DFT results

Calculations on DyBi₂O₄Br [P4/mmm] with PBE yield a unit cell volume of 144.1 Å³ and a number of atoms in the cell of 8.

With PBEsol, we obtain for MgLaPd₂Ga [I4̄m2] a cell volume V of 199.2 Å³ and a number of formula units Z of 2.

With r²SCAN, we obtain for Sc₂RuAl₃ [P6₃/mmc] a conventional cell volume (Z = 2) of 206.0 Å³ and a volume per atom of 17.17 Å³.

Calculations on BaSrCa₂Ni₄Si₄ [I4mm] with HISS+SOC yield a unit cell volume (24 atoms) of 541.6 Å³.

With PBEsol, we obtain for Ta₃Mo₃C₄N₂ [P2] a unit cell volume (Z = 1) of 126.2 Å³.

With r²SCAN+rVV10, we obtain for germanium telluride [Pmc2₁] a volume of the conventional unit cell of 214.9 Å³ and a number of formula units Z of 4.

Calculations on NiPt2Sb3 [P63/mmc] with r²SCAN yield a cell volume (Z = 2) of 235.4 Å³.

With r²SCAN, we obtain for Ti₂Rh₄NiPd [Cmmm] a cell volume V of 219.5 Å³ and a number of formula units Z of 2.

With r²SCAN, we obtain for Ni2InSn3 [Pn-3m] a cell volume (Z = 2) of 237.7 Å³.

With r²SCAN, we obtain for TaZrW₂C₄ [P2/m] a volume of the conventional unit cell of 88.71 Å³, a number of formula units Z of 1 and a volume per atom of 11.09 Å³.

With r²SCAN+rVV10, we obtain for CaNi(CN)₂ [R3m] a conventional cell volume (hexagonal axes) of 232.7 Å³ and a number of formula units Z of 3.

With TM, we obtain for ZrNiCuSi₂ [I4̄m2] a unit cell volume of 136.9 Å³ and a number of formula units Z of 2.

Calculations on TiSnO4 [Cmmm] with r²SCAN yield a conventional cell volume of 135.0 Å³ and a number of atoms in the cell of 12.

Calculations on HfPt3S8 [P-3m1] with HSE06+D3(BJ) yield a conventional cell volume (Z = 1) of 216.2 Å³.

With r²SCAN, we obtain for Ba₄SrH₄(CN₂)₃ [R3̄m] a volume of the conventional unit cell (hexagonal axes) of 1070 Å³ and a number of atoms in the cell of 54.

With PET-OMAD-S+D3(BJ) (machine-learned potential), we obtain for Sb2S3 [C2/m] a unit cell volume (Z = 4) of 436.1 Å³.

Calculations on ScNbC₂ [R3̄m] with r²SCAN yield a unit cell volume (hexagonal axes, Z = 3) of 141.2 Å³ and a volume per atom of 11.77 Å³.

Calculations on Ti₂WC₂ [R3m] with r²SCAN yield a cell volume (hexagonal axes) of 173.9 Å³, a number of atoms in the cell of 15 and a volume per atom of 11.59 Å³.

With PBE, we obtain for AgAu₂InI₆ [I4̄] a volume of the unit cell of 2396 Å³ and a number of formula units Z of 4.

Calculations on HfW3N2 [P4mm] with r²SCAN yield a unit cell volume of 75.43 Å³, a number of formula units Z of 1 and a volume per atom of 12.57 Å³.

With r²SCAN, we obtain for Hf₄InN [P2/m] a unit cell volume of 224.9 Å³ and a number of formula units Z of 2.

With PBEsol, we obtain for HgAl₄Sb₄Te [Cm] a volume of the unit cell of 604.7 Å³ and a number of formula units Z of 2.

Calculations on NaRh3GeO8 [R-3m] with r²SCAN yield a conventional cell volume (hexagonal axes) of 507.8 Å³, a number of formula units Z of 3 and a volume per atom of 13.02 Å³.

With r²SCANh, we obtain for Mg2Si2AsP3 [C2] a cell volume of 341.6 Å³ and a number of atoms in the cell of 16.